## orthorhombic VMnZnN3 (space group #20)
r²SCAN results
magnetic moment per atom: 0.00 μ_B/atom